Within DFT (r2SCAN), tetragonal Ir₂LaGeP (#129) is found to have a mean imaginary part of the interband dielectric function from 800 to 2500 nm of 26.
Within r2SCAN+rVV10, tetragonal La₄Sr₂P₃O₂ (#139) is found to have a mean imaginary part of the interband dielectric function from 800 to 2500 nm of 9.8.
Rh6AuGa5 (Cmmm) was studied in DFT (r2SCAN), where its mean imaginary part of the interband dielectric function from 800 to 2500 nm equals 25.
Pt3Cu4 (Imm2) was studied in DFT (r2SCAN), where its mean imaginary part of the interband dielectric function from 800 to 2500 nm equals 50.
orthorhombic MoNb₂Sb (#40) was studied in DFT (r2SCAN), where its mean imaginary part of the interband dielectric function from 800 to 2500 nm equals 40.
Ti4MnFe (P4/mmm) was studied in DFT (r2SCAN), where its mean imaginary part of the interband dielectric function from 800 to 2500 nm equals 34.
Within DFT (r2SCAN), orthorhombic CoErSi₂ (#63) is found to have a mean imaginary part of the interband dielectric function from 800 to 2500 nm of 24.
Within DFT (r2SCAN), monoclinic Co₂ScSi₃ (#12) is found to have a mean imaginary part of the interband dielectric function from 800 to 2500 nm of 27.
Within DFT (r2SCAN), HfNbGa6 (P4/mmm) is found to have a mean imaginary part of the interband dielectric function from 800 to 2500 nm of 22.
orthorhombic CuRhNiHf (#47) was studied in DFT (r2SCAN), where its mean imaginary part of the interband dielectric function from 800 to 2500 nm equals 15.
hexagonal NiMg₂Si (#194) was studied in DFT (r2SCAN), where its mean imaginary part of the interband dielectric function from 800 to 2500 nm equals 11.
Within r2SCAN+rVV10, tetragonal Rh₂CaBaGe₂ (#99) is found to have a mean imaginary part of the interband dielectric function from 800 to 2500 nm of 22.
monoclinic Zr₃Te₄ (#12) was studied in r2SCAN+rVV10, where its mean imaginary part of the interband dielectric function from 800 to 2500 nm equals 22.
tetragonal InAuNb₂ (#139) was studied in DFT (r2SCAN), where its mean imaginary part of the interband dielectric function from 800 to 2500 nm equals 22.
monoclinic SnCo₂La₂GeC (#8) was studied in DFT (r2SCAN), where its mean imaginary part of the interband dielectric function from 800 to 2500 nm equals 25.
orthorhombic Au₃Pt₃Mg₂ (#47) was studied in DFT (r2SCAN), where its mean imaginary part of the interband dielectric function from 800 to 2500 nm equals 31.